GdBCO (GdBCO) | r2SCAN | E_f: -2.03 eV per atom
Pd2InGa (P63/mmc) | PBEsol | crystallographic density D_x: 9.80 g/cm3 | DOS at E_F: 0.27 per eV per atom